Compound  Space group  Functional  Result
BaY2Te4  Pnma, no. 62  r²SCAN+rVV10  ⟨V_Bader⟩(Ba) 28.6 Å³; ⟨V_Bader⟩(Y) 16.5 Å³; ⟨V_Bader⟩(Te) 46.4 Å³
Ba8Ag2Al  Cm, no. 8  r2SCAN meta-GGA  ⟨V_Bader⟩(Ba) 47.7 Å³; ⟨V_Bader⟩(Ag) 55.4 Å³; ⟨V_Bader⟩(Al) 62.3 Å³
Sr(SCN)2  C2/c, no. 15  r2SCAN meta-GGA  ⟨V_Bader⟩(Sr) 18.4 Å³; ⟨V_Bader⟩(C) 10.3 Å³; ⟨V_Bader⟩(N) 19.0 Å³; ⟨V_Bader⟩(S) 28.8 Å³
ScRhCuZn  F-43m  r2SCAN meta-GGA  ⟨V_Bader⟩(Sc) 9.9 Å³; ⟨V_Bader⟩(Rh) 20.6 Å³; ⟨V_Bader⟩(Cu) 15.0 Å³; ⟨V_Bader⟩(Zn) 13.4 Å³
Ho5Tl3  I4/mcm, no. 140  r2SCAN meta-GGA  ⟨V_Bader⟩(Ho) 21.4 Å³; ⟨V_Bader⟩(Tl) 39.1 Å³
MgP4O11  P21/c  r2SCAN meta-GGA  ⟨V_Bader⟩(Mg) 4.6 Å³; ⟨V_Bader⟩(P) 2.9 Å³; ⟨V_Bader⟩(O) 16.7 Å³
MgRhCuAu  F-43m, no. 216  r2SCAN meta-GGA  ⟨V_Bader⟩(Mg) 5.0 Å³; ⟨V_Bader⟩(Rh) 19.4 Å³; ⟨V_Bader⟩(Cu) 11.7 Å³; ⟨V_Bader⟩(Au) 21.8 Å³
Fr2LiMoF6  Fm-3m  r²SCAN+U  ⟨V_Bader⟩(Fr) 32.8 Å³; ⟨V_Bader⟩(Li) 4.1 Å³; ⟨V_Bader⟩(Mo) 12.4 Å³; ⟨V_Bader⟩(F) 14.9 Å³
SrTiV2O8  C2/m, no. 12  r2SCAN meta-GGA  ⟨V_Bader⟩(Sr) 17.9 Å³; ⟨V_Bader⟩(Ti) 6.8 Å³; ⟨V_Bader⟩(V) 7.6 Å³; ⟨V_Bader⟩(O) 16.4 Å³
Sr2Zn4SnSi3  P-4m2, no. 115  r2SCAN meta-GGA  ⟨V_Bader⟩(Sr) 18.7 Å³; ⟨V_Bader⟩(Zn) 17.0 Å³; ⟨V_Bader⟩(Sn) 25.9 Å³; ⟨V_Bader⟩(Si) 24.0 Å³
PaHTeBr  R3m, no. 160  r²SCAN+rVV10  ⟨V_Bader⟩(Pa) 20.2 Å³; ⟨V_Bader⟩(H) 6.9 Å³; ⟨V_Bader⟩(Te) 39.3 Å³; ⟨V_Bader⟩(Br) 33.1 Å³
LiTl3Ce2Se6  C2/m, no. 12  r²SCAN+rVV10  ⟨V_Bader⟩(Li) 4.4 Å³; ⟨V_Bader⟩(Tl) 30.4 Å³; ⟨V_Bader⟩(Ce) 19.6 Å³; ⟨V_Bader⟩(Se) 34.6 Å³
MgHf2In5  Pbam  r2SCAN meta-GGA  ⟨V_Bader⟩(Mg) 6.5 Å³; ⟨V_Bader⟩(Hf) 19.1 Å³; ⟨V_Bader⟩(In) 25.6 Å³
C4H16ClN8NpO6  C2/c, no. 15  r²SCAN+rVV10  ⟨V_Bader⟩(Np) 15.8 Å³; ⟨V_Bader⟩(C) 3.9 Å³; ⟨V_Bader⟩(O) 15.5 Å³; ⟨V_Bader⟩(N) 16.5 Å³; ⟨V_Bader⟩(H) 3.1 Å³; ⟨V_Bader⟩(Cl) 28.7 Å³
SrPt4Si12  Im-3, no. 204  r2SCAN meta-GGA  ⟨V_Bader⟩(Sr) 17.3 Å³; ⟨V_Bader⟩(Pt) 24.0 Å³; ⟨V_Bader⟩(Si) 15.2 Å³
Ni4S  P-421c  r2SCAN meta-GGA  ⟨V_Bader⟩(Ni) 10.6 Å³; ⟨V_Bader⟩(S) 12.1 Å³